Simulation summary

[r2SCAN] Pt5AuSi in P4/mmm: 5d-projected electron count per Pt site in the occupied bands = 9.0, DOS-weighted average of E − EF over occupied Pt 5d states = -3.19 eV, 5d-projected electron count per Au site in the occupied bands = 9.6, DOS-weighted average of E − EF over occupied Au 5d states = -4.40 eV, 3p-projected electron count per Si site in the occupied bands = 2.7, DOS-weighted average of E − EF over occupied Si 3p states = -5.44 eV
[r2SCAN] HfSnO4/GaN interface (remark: a learned potential made the glass): insulator density = 7.549 g cm⁻³, relative permittivity of the insulating film at optical frequencies = 4.040
[r2SCAN] monoclinic Ba2BiO6Ta, neutral Ba vacancy defect (v_Ba), Ba-rich: ΔEf = 6.83 eV
[r2SCAN+rVV10 with HSE06 band edges] AgInTe2 (001) on InGaSb2 (001) [zincblende (100)], fit 4 (remark: not checked against measurements): valence band discontinuity ΔEv (positive if higher in AgInTe2) = -0.28 eV, conduction band discontinuity ΔEc (positive if higher in AgInTe2) = 0.40 eV
[r2SCAN] In3La3Mg in C2/m: worst-axis ρ0λ = 76.9 ×10⁻¹⁶ Ω m², spin polarization of the current = 3 %
[r2SCAN] AlGa8 in P-1: elastic modulus c24 = -2.1 GPa, elastic modulus c25 = -6.7 GPa, elastic modulus c26 = -2.8 GPa, elastic modulus c34 = 12.1 GPa, elastic modulus c35 = -2.2 GPa, elastic modulus c36 = -1.7 GPa
[HSE06] chalcopyrite As2SiZn in I-42d, Si vacancy defect (v_Si) (remark: further charges may be stable): (3−/4−) thermodynamic transition level above the valence band edge = 1.63 eV, (3−/4−) thermodynamic transition level below the conduction band edge = 0.14 eV
[r2SCAN] Co2Pt in Pnma: elastic modulus c44 = 134 GPa, elastic modulus c55 = 50.0 GPa, elastic modulus c66 = 152 GPa
[a learned potential] melt-quenched amorphous Al-Ta-Si-O (cation ratio Al:Ta:Si = 48:28:24): density = 4.102 g cm⁻³, number density = 71.098 atoms/nm³, average cation coordination = 4.518
[r2SCAN+U] TiSiO4 in I41/amd: modulus of rigidity (G) = 108 GPa, Young's modulus E = 284 GPa
[r2SCAN] Au2Ca2In in Immm: ⟨V_Bader⟩(Ca) = 14.7 Å^3, ⟨V_Bader⟩(Au) = 31.9 Å^3, ⟨V_Bader⟩(In) = 30.0 Å^3
[PET-OMat-S (machine-learned potential)] As3BIn4Sb2 in R3m, +1.5% biaxial strain in the (11-20) plane: strain energy per atom = 3.783 meV atom⁻¹, mean in-plane stress σ∥ (positive = tensile) = 1.384 GPa
[r2SCAN+rVV10] CaCl5Cs2Li in Cmc2_1: energy above the convex hull = 40 meV atom⁻¹, cohesive energy (E_coh) = 3.78 eV/atom, density = 2.91 g cm⁻³
[r2SCAN+rVV10] PbSn7S8 in R3: net magnetization = 0.00 μ_B/atom
[HSE06] AlO4Sb in I4_1md: computed minimum vertical gap between the valence and conduction bands = 3.57 eV, density = 5.79 g cm⁻³, E_hull (compound itself excluded from the hull) = -109 meV atom⁻¹
[r2SCAN with spin–orbit coupling] Fe2Pt2Rh in C2/m: spin magnetization = 1.34 T
[r2SCAN] eta-CMo6Ni6: ⟨V_Bader⟩(Mo) = 13.9 Å^3, ⟨V_Bader⟩(Ni) = 10.9 Å^3, ⟨V_Bader⟩(C) = 9.8 Å^3
[HSE12s] NaGaSe2O8 in C2/m: computed bandgap energy = 5.55 eV
[r2SCAN+rVV10] InS6Sr5 in C2/m: hole eff. mass (5° from a) = 7.2 mₑ, mh* (∥ b) = 9.9 mₑ, effective hole mass along a direction tilted 5° from the normal to the a–b plane = 11 mₑ
[HSE06] IN3Rb2 in P4/mbm, Se substitutional on N (Se_N) (5-fold site), 1 in 12: computed largest energy gap near the Fermi level = 2.466 eV, computed energy gap between occupied and unoccupied states = 1.593 eV, net μ_spin per cell = 1 μ_B, largest on-site spin moment = 0.220 μ_B
[r2SCAN] InGaZnO4 in R3m, -3% uniaxial strain along [11-20]: average transverse strain = 1.032 %
[r2SCAN+rVV10] Na (110)/YNi2 (110) interface: work of interfacial separation = 1.36 J m⁻², shortest interatomic distance across the interface = 2.81 Å, contact potential difference = -1.11 eV
[r2SCAN] Fe9Hf2Sc in R-3m, +4.5% biaxial strain in the (0001) plane: electronic density of states near the Fermi level (within about 0.4 eV) = 0.535 states/eV per atom, spin polarization near the Fermi level = -28.69 %, largest on-site spin moment = 2.559 μ_B
[r2SCAN+rVV10] Mo2S2SeTe in P3m1: modulus of rigidity (G) = 34.4 GPa, Young's modulus E = 84.7 GPa, Poisson's ratio = 0.23, density = 6.27 g cm⁻³, bulk modulus (K) = 40.1 GPa, AU = 3.8